[r2SCAN meta-GGA] Ho-Au-In compound HoAuIn in P-62m (remark: metallic, and in good metals electrons carry most of the heat): Wiedemann–Franz electronic thermal conductivity at room temperature = 19 W/mK, bulk-to-shear modulus ratio = 2.32, longitudinal speed of sound = 3.58 km/s, sound velocity vT (shear mode) = 1.88 km/s, mean sound velocity vm = 2.10 km/s, TD = 222 K, glass limit of κ_lat = 0.51 W/mK
[r2SCAN meta-GGA] La-Au-Ga compound LaAuGa in Imm2 (remark: metallic, and in good metals electrons carry most of the heat): Wiedemann–Franz electronic thermal conductivity at room temperature = 17 W/mK, bulk-to-shear modulus ratio = 2.11, longitudinal speed of sound = 3.64 km/s, sound velocity vT (shear mode) = 1.96 km/s, mean sound velocity vm = 2.19 km/s, TD = 228 K, glass limit of κ_lat = 0.52 W/mK